Calculated properties

Task: estimate the r2SCAN meta-GGA result for Co2IrPa (P4/mmm, #123).
Answer: volume of the unit cell 59.80 Å³ and number of atoms in the cell 4

Q: What does AM05 give for AgMo3 (P2/m, #10)?
A: The volume of the unit cell (4 atoms) is 62.35 Å³.